r2SCAN run on Ti3W3Al2 (R32) finished: cell volume (hexagonal axes) = 378.2 Å³, number of formula units Z = 3, volume per atom = 15.76 Å³
r²SCAN+rVV10 run on Tl2PdTe2 (Immm) finished: cell volume (Z = 2) = 299.4 Å³